PdTeSe (P3m1) was studied in PBE+D3(BJ), where its conventional cell volume (3 atoms) equals 64.02 Å³.
Within AM05, monoclinic In5PAs4 (Cm) is found to have a conventional cell volume of 565.2 Å³ and a number of formula units Z of 2.